Computed values

| Crystal | Symmetry | System | Theory | Result |
|---|---|---|---|---|
| intermetallic Mg2Rh3Be | No. 65 | - | r²SCAN | net magnetization 0.00 μ_B/atom |
| cerium bismuth bromide CeBiBr6 | No. 12 | - | r²SCAN+rVV10 | E above hull 69 meV per atom; cohesive energy per atom 3.40 eV/atom; D_calc 4.84 g/cc; formation energy per atom including spin-orbit coupling -1.379 eV/atom |
| intermetallic MgAg2Ga5 | No. 55 | zinc-on-gallium substitution (Zn_Ga) (site 2 of 3), 1 of 20 replaced | GGA-PBEsol | density of electronic states g(E) within roughly 0.4 eV on either side of the Fermi level 0.328 states/eV per atom |
| intermetallic Ba2PdAl | No. 160 | - | r²SCAN+rVV10 | EFG Vzz (Pd) 6.31 ×10²¹ V/m²; ηQ(Pd) 0.00; magnitude of CQ(Pd) 101 MHz; highest ν_NQR(Pd) 30.2 MHz; EFG Vzz (Al) 1.41 ×10²¹ V/m²; ηQ(Al) 0.00 |